## Cu<sub>2</sub>GaLaO<sub>7</sub>Sr<sub>2</sub> in Ima2, No. 46
r2SCAN results
m<sub>e</sub>* along c: 0.65 m0
electron effective mass along b: 0.66 m0
effective electron mass in the a direction: 26 m0

## Br<sub>8</sub>KPuSr<sub>2</sub> in P2/m, No. 10
r²SCAN+rVV10 results
effective electron mass m*<sub>e</sub> (∥ [10−1]): 14 m0

## FeTa2S6 in Cm
r²SCAN+rVV10 results
effective electron mass in the a direction: 1.2 m0
electron effective mass along b: 1.9 m0
effective mass of electrons along the ab-plane normal: 4.3 m0

## BaCu2GeSe4 in I222
r²SCAN+rVV10 results
m<sub>e</sub>* along c: 0.30 m0
effective electron mass in the a direction: 0.37 m0
electron effective mass along b: 0.53 m0

## La2Be2GeO7 in P-421m
r2SCAN results
ab-plane effective electron mass: 0.52 m0
m<sub>e</sub>* along c: 0.81 m0

## U2H2IBr3 in P3m1, No. 156
r²SCAN+rVV10 results
ab-plane effective electron mass: 1.2 m0
m<sub>e</sub>* along c: 39 m0

## C15H13NO in Cc
r²SCAN+rVV10 results
electron effective mass along b: 1.8 m0
electron mass 6° off the c-axis: 2.8 m0
effective mass of electrons at an angle of 6° to the normal of the (100) plane: 12 m0

## Zn5Se4S in R3m
r2SCAN results
ab-plane effective electron mass: 0.15 m0
m<sub>e</sub>* along c: 0.15 m0

## Al<sub>2</sub>HgPo<sub>4</sub> in I-4, No. 82
r²SCAN+rVV10 results
ab-plane effective electron mass: 0.058 m0
m<sub>e</sub>* along c: 0.16 m0

## C9H3Cl3N4O5 in P21
r²SCAN+rVV10 results
electron effective mass along b: 2.4 m0
effective electron mass in the a direction: 5.7 m0

## Zn3B7O13Cl in R3c
r2SCAN results
ab-plane effective electron mass: 0.58 m0
m<sub>e</sub>* along c: 0.65 m0

## lanthanum copper oxide in Cmce, No. 64
r2SCAN results
effective electron mass in the a direction: 1.1 m0
m<sub>e</sub>* along c: 1.1 m0